Simulation summary

r²SCAN+rVV10 gives the neutral B vacancy (V_B) in K3BS3 (space group P21/c, #14) (under boron-rich conditions) a defect formation energy (no ionic relaxation) of 4.84 eV and a change in net magnetic moment of 1 Bohr magnetons.
r²SCAN+rVV10 gives a neutral Sn vacancy in Cu2SnTe3 (space group Imm2) (Sn-rich) a defect formation energy (no ionic relaxation) of 1.79 eV.
r²SCAN+rVV10 predicts that the neutral Cu vacancy (V_Cu) in Cu2GeTe3 (space group Imm2, #44) (under copper-rich conditions) has a defect formation energy (no ionic relaxation) of 0.40 eV and a change in net magnetic moment of 0.0 Bohr magnetons.
r2SCAN predicts that a neutral Al vacancy in SrAlO(BO3) (space group Pccn) (Al-rich) has a defect formation energy (no ionic relaxation) of 13.37 eV and a change in net magnetic moment of 1 Bohr magnetons.
r2SCAN predicts that a neutral O vacancy in α-SrSiO3 (space group C2/c) (site 8f at 0.11 0.31 0.75, O-rich) has a defect formation energy (no ionic relaxation) of 6.60 eV and a change in net magnetic moment of 0.0 Bohr magnetons.
r2SCAN predicts that the neutral Mn vacancy (V_Mn) in rhombohedral Mn5Al8 (3a position, fractional coordinates 0, 0, 0, manganese-rich environment) (remark: ends as Al on Mn's site beside a vacancy of Al) has a defect formation energy (no ionic relaxation) of 2.09 eV and a change in net magnetic moment of 2.6 Bohr magnetons.